Calculated properties

Calculations on Bi on S's site in AcBi3S6 [P21/m] (site 2e at 0.1 0.25 0.93) with r2SCAN+rVV10 with HSE06 band edges (remark: further charges may be stable) yield a number of unpaired spins in charge state +3 of 0.00, a number of unpaired spins in charge state 0 of 1 and a number of unpaired spins in charge state -1 of 0.00.
With r2SCAN, we obtain for a (100) slab of orthorhombic MnCo<sub>5</sub>Al<sub>6</sub> [Cmmm] (remark: on (100), N next to Co and Mn, H to Co) a r2SCAN activation energy for dissociation of adsorbed NH<sub>3</sub> of 1.22 eV, a r2SCAN NH<sub>3</sub>(g) dissociative chemisorption barrier of 0.32 eV and a r2SCAN transition-state energy for NH<sub>3</sub> dissociation of 0.32 eV.
With r2SCAN+rVV10, we obtain for IrSb3S6 [P21/m] a compression modulus of 38 GPa.
Calculations on tetragonal Cu<sub>2</sub>MgO<sub>4</sub> [I4<sub>1</sub>/a] (for T = 600 K) with r2SCAN yield an a-axis phonon thermal conductivity κ<sub>ph</sub> of 3.1 W/mK, a lattice thermal conductivity κ<sub>l</sub> in the b direction of 3.1 W/mK and a κ<sub>lat</sub> (c axis) of 3.2 W/mK.
Calculations on a Cl substitutional on O (Cl<sub>O</sub>) in non-crystalline Al<sub>2</sub>MgO<sub>4</sub> (site-averaged, E<sub>F</sub> − E<sub>VBM</sub> = 0, reservoirs: Cl<sub>2</sub> molecules and O<sub>2</sub> molecules) with r2SCAN (remark: the same calculation in HSE06 failed its lab check; a learned potential made the glass) yield an E<sub>f</sub> (q = +1) of 1.35 eV, an E<sub>f</sub> (q = 0) of 5.42 eV and an E<sub>f</sub> (q = -1) of 8.95 eV.
With r2SCAN, we obtain for orthorhombic Ti<sub>3</sub>Nb<sub>2</sub>Pt [Cmmm] a Drude plasma frequency of 4.02 eV, a root-mean-square Fermi velocity of 3.13 ×10⁵ m/s, a ρ<sub>0λ</sub> product of 10.4 ×10⁻¹⁶ Ω m², a minimum plasma frequency of 3.83 eV, a ħω_p (max) of 4.14 eV and a ρλ along the most favorable axis of 9.58 ×10⁻¹⁶ Ω m².
Calculations on CsTl2LaBr6 [R3] with r2SCAN+rVV10 yield an energy above the ground-state hull of 84 meV per atom, an E<sub>coh</sub> of 3.52 eV per atom, a crystallographic density D<sub>x</sub> of 4.68 g cm⁻³ and a formation energy E<sub>f</sub> calculated with spin–orbit coupling (SOC) of -1.620 eV per atom.
Calculations on monoclinic BaSn<sub>2</sub>Te<sub>3</sub> [C2/c] with r2SCAN+rVV10 shifted to the HSE06 gap yield a calculated offset of the absorption onset above the band gap of 0.13 eV, a photon energy at which the direct absorption coefficient reaches 10 μm⁻¹ of 1.64 eV, an α<sub>direct</sub> at λ = 589 nm of 32 per μm and a theoretical maximum power conversion efficiency of a 0.5 μm thick solar cell from direct absorption of 29.9 %.
Calculations on Pt2Al [Pnma] (+1.5% biaxial strain in the (100) plane, other dimensions held) with PBEsol yield a density of states N(E) averaged over approximately E<sub>F</sub> ± 0.4 eV of 0.381 states/eV per atom, an E<sub>strained</sub> − E<sub>unstrained</sub> of 10.07 meV per atom and a mean in-plane normal stress in the tension-positive convention of 7.221 GPa.
Calculations on a Fe substitutional on Sc (Fe<sub>Sc</sub>) in orthorhombic SrCuScS<sub>3</sub> [Cmcm] with r2SCAN with HSE06 band edges (remark: further charges may be stable) yield a number of unpaired spins in charge state 0 of 5 and a number of unpaired spins in charge state -1 of 4.
Calculations on tetragonal ordered ZrCuAgIn<sub>0.5</sub>Al<sub>0.5</sub> [P-4m2] with PBEsol yield a minimum optical phonon frequency ω<sub>min</sub> at the Γ point (imaginary modes negative) of 45.60 1/cm, an ab-plane electron-phonon resistivity at 300 K of 24.27 μΩ-cm, a phonon-limited electrical resistivity ρ<sub>c</sub> at 300 K of 22.97 μΩ-cm, a total EPC strength λ of 0.415 and an electronic mean free path at T = 300 K of 5.966 nm.
Calculations on the Y-Y pair (Y<sub>Zr</sub>–Y<sub>Hf</sub>) in ordered Hf<sub>0.5</sub>Zr<sub>0.5</sub>O<sub>2</sub> [Pc] (alloy with ordered site occupancy) with HSE06 (remark: the host may rearrange around Y_Hf–Y_Zr(+1)) yield a (+/0) charge transition level above the VBM of 0.56 eV and a donor ionization energy (+/0) of 5.03 eV.
With r2SCAN, we obtain for a (118) slab of tetragonal ZrInSn [I4<sub>1</sub>/amd] a surface formation energy of 0.79 J/m².
With r2SCAN, we obtain for Na2SnO3 [C2/c] a Fröhlich polaron constant α of conduction electrons of 1.74, an electron polaron binding energy of 113 meV, an electron effective mass including polaronic renormalisation of 0.49 m_0 and an effective LO phonon energy ħω_LO of 63 meV.
Calculations on tetragonal CoZnGa<sub>2</sub> [P4<sub>2</sub>/mnm] (temperature: 300) with r2SCAN (remark: without scattering by electrons; metallic, and in good metals electrons carry most of the heat; the lattice part leaves out scattering by electrons, so may be too high) yield a lattice thermal conductivity along the most conductive direction at 300 K (BTE, r2SCAN) of 2.82 W/mK, a lattice contribution to the thermal conductivity at 300 K (directional average, single isotope per element, r2SCAN + BTE) of 2.58 W/mK, a lattice thermal conductivity along the a axis at 300 K from the Boltzmann transport equation with r2SCAN of 2.82 W/mK, a b-axis lattice thermal conductivity at 300 K from the Boltzmann transport equation with r2SCAN of 2.82 W/mK and a lattice thermal conductivity along [001] at 300 K obtained by solving the BTE with r2SCAN force constants of 2.05 W/mK.
With PET-OMat-S (machine-learned potential), we obtain for tetragonal MnCo<sub>3</sub>Fe<sub>2</sub>Ni<sub>2</sub> [P-4m2] (remark: not the ground state) an average volume per atom of 11.3 Å³/atom.